* Ca3Ir3Zn [Cmcm], (010) surface, ending in 2 Ca over Ir: DFT-r2SCAN surface energy 0.89 J/m2
* PbPtCl4 [Cmc21], (010) surface: DFT-r2SCAN surface energy 0.10 J/m2
* monoclinic YNiZn<sub>3</sub> [#11], (010) surface plane, film thickness 8.0 Å: HISS (remark: doubtful: it includes the strain energy of another functional's geometry) surface energy 1.28 J/m2
* monoclinic Sr<sub>2</sub>ZnTeO<sub>6</sub> [#12], (110) surface plane: DFT-r2SCAN surface energy 1.04 J/m2
* tetragonal MoRuAl [#107], (110) surface plane, film thickness 8.3 Å: DFT-HSE06 (remark: doubtful: it includes the strain energy of another functional's geometry) surface energy 2.64 J/m2
* monoclinic MnPdSb<sub>4</sub> [#10], (110) surface plane, 2 Sb termination above MnPd: DFT-r2SCAN surface energy 0.58 J/m2
* orthorhombic Pt<sub>5</sub>AgZn<sub>6</sub> [#65], (010) surface plane, film thickness 12.0 Å: DFT-HSE06 (remark: doubtful: it includes the strain energy of another functional's geometry) surface energy 1.60 J/m2
* tetragonal Sc<sub>3</sub>TaRu<sub>4</sub> [#139], (001) surface plane: DFT-r2SCAN surface energy 2.58 J/m2
* orthorhombic CaSmFeO<sub>4</sub> [#39], (010) surface plane: r2SCAN+U surface energy 1.10 J/m2
* rhombohedral (Se<sub>6</sub>)(Te<sub>3</sub>Se<sub>3</sub>) [#146], (10-11) surface plane: r2SCAN+rVV10 surface energy 0.23 J/m2
* orthorhombic NbSeOF<sub>7</sub> [#62], (100) surface plane: r2SCAN+rVV10 surface energy 0.13 J/m2
* CaNi2Si2 [I4/mmm], (102) surface, no spin: DFT-r2SCAN surface energy 1.42 J/m2
* triclinic TlNbI<sub>3</sub>Br<sub>2</sub>Cl [#1], (10-1) surface plane: r2SCAN+rVV10 surface energy 0.16 J/m2
* pyrochlore In<sub>2</sub>Ge<sub>2</sub>O<sub>7</sub>, (110) surface plane: DFT-r2SCAN surface energy 1.31 J/m2
* rhombohedral Bi<sub>2</sub>GeS<sub>4</sub> [#166], (0001) surface plane: r2SCAN+rVV10 surface energy 0.14 J/m2
* tetragonal CuGa<sub>3</sub>As<sub>2</sub>Te<sub>2</sub> [#115], (100) surface plane: r2SCAN+rVV10 (remark: may be polar) surface energy 0.70 J/m2
* tetragonal Li<sub>13</sub>Cr<sub>3</sub>Mn<sub>2</sub>Si<sub>10</sub>HF<sub>10</sub> [#123], (110) surface plane, spin polarisation off: DFT-r2SCAN surface energy 0.98 J/m2
* orthorhombic CoNiB [#43], (010) surface plane, film thickness 4.6 Å: HSEsol (remark: doubtful: it includes the strain energy of another functional's geometry) surface energy 1.90 J/m2
* rhombohedral TaEuBa2O6 [R-3], (11-20) facet, a half layer of O termination above O: DFT-r2SCAN surface energy 1.08 J/m2
* orthorhombic Mg<sub>5</sub>In<sub>3</sub> [#69], (012) surface plane: DFT-r2SCAN surface energy 0.54 J/m2
* cubic MgPd<sub>2</sub>Cu [#225], (110) surface plane, film thickness 4.3 Å: MACE-MPA-0 (machine-learned potential) surface energy 1.11 J/m2
* tetragonal Co<sub>3</sub>Ni<sub>4</sub>Cu [#123], (102) surface plane: DFT-r2SCAN surface energy 2.39 J/m2
* trigonal SrGeTeO<sub>6</sub> [#149], (2-1-12) surface plane: DFT-r2SCAN surface energy 1.03 J/m2
* rhombohedral Hf<sub>2</sub>AuAl<sub>3</sub> [#166], (11-20) surface plane: r2SCAN+rVV10 surface energy 2.09 J/m2